tetragonal BeCdSn<sub>2</sub>As<sub>4</sub> (I-4) by r2SCAN => elastic shear modulus 34 GPa, modulus of elasticity 87 GPa
tetragonal In<sub>2</sub>GaAl<sub>2</sub>N<sub>5</sub> (I-4m2) by PBEsol => lowest optical phonon frequency at Γ (imaginary shown as negative) 88.98 cm-1
PdPt6Zn2 (C2/m) by r2SCAN => imaginary dielectric function ε<sub>2</sub> (interband only) at 3 eV 12, imaginary dielectric function ε<sub>2</sub> (interband only) at 5 eV 5.6
monoclinic Sr<sub>2</sub>PdInO<sub>6</sub> (P2<sub>1</sub>/c) by r2SCAN => elastic shear modulus 57.5 GPa, modulus of elasticity 153 GPa, Poisson's ratio ν 0.33, mass density 6.24 g/cm³, bulk modulus 147 GPa, universal anisotropy factor A<sub>U</sub> 0.12